At the r2SCAN+rVV10 shifted to the HSE06 gap level, UCs5Se5 (C2/m) shows a refractive index along the c axis at 589 nm of 2.32, a refractive index at 589 nm in a direction 31° from the b axis of 2.73 and a n(589 nm) at 39° from the a axis of 2.73. At the r2SCAN+U+rVV10 shifted to the HSE06 gap level, C3H11MnNO8P2 (P-1) shows a refractive index (589 nm, 37° from c) of 1.63, a refractive index at 589 nm in a direction 41° from the b axis of 1.64 and a n(589 nm) at 13° from the a axis of 1.66. According to r2SCAN shifted to the HSE06 gap, Bi3NaO4I2 (Amm2) has a refractive index for 589 nm light polarised parallel to the a-axis of 2.58, a refractive index nb at 589 nm of 2.59 and a refractive index along the c axis at 589 nm of 2.41. According to r2SCAN shifted to the HSE06 gap, SrAcAl3O7 (Cmm2) has a refractive index for 589 nm light polarised parallel to the a-axis of 1.73, a refractive index nb at 589 nm of 1.74 and a refractive index along the c axis at 589 nm of 1.73. According to r2SCAN shifted to the HSE06 gap, Cd2Pt3O8 (R-3m) has a refractive index for 589 nm light polarised normal to the c axis of 2.50 and a refractive index along the c axis at 589 nm of 2.32. At the r2SCAN shifted to the HSE06 gap level, Mg2AlVO6 (R3) shows a refractive index for 589 nm light polarised normal to the c axis of 2.32 and a refractive index along the c axis at 589 nm of 2.27. At the r2SCAN shifted to the HSE06 gap level, ZrPO4 (Cm) shows a refractive index nb at 589 nm of 1.81, a refractive index n for 589 nm light polarised almost normal to the a–b plane of 1.88 and a n(589 nm) at 9° from the a axis of 1.97. According to r2SCAN+rVV10 shifted to the HSE06 gap, C12H13NO3 (P21) has a n(589 nm) at 24° from the a axis of 1.60, a refractive index nb at 589 nm of 1.77 and a refractive index (589 nm, 14° from c) of 1.87. At the r2SCAN+U+rVV10 shifted to the HSE06 gap level, MoOSeCl7 (P-1) shows a n(589 nm) at 35° from the a axis of 2.26, a refractive index at 589 nm in a direction 18° from the b axis of 2.30 and a refractive index (589 nm, 38° from c) of 2.40. According to r2SCAN+rVV10 shifted to the HSE06 gap, SrS2H2 (P-3m1) has a refractive index for 589 nm light polarised normal to the c axis of 1.87 and a refractive index along the c axis at 589 nm of 1.84. According to r2SCAN shifted to the HSE06 gap, RhPdLiO4 (Imma) has a refractive index for 589 nm light polarised parallel to the a-axis of 3.53, a refractive index nb at 589 nm of 3.52 and a refractive index along the c axis at 589 nm of 3.69. According to r2SCAN shifted to the HSE06 gap, cordierite (Al4Mg2Si5O18) has a refractive index for 589 nm light polarised parallel to the a-axis of 1.51, a refractive index nb at 589 nm of 1.52 and a refractive index along the c axis at 589 nm of 1.51. In the lab, it shows a refractive index of 1.54 (cordierite, at 589 nm).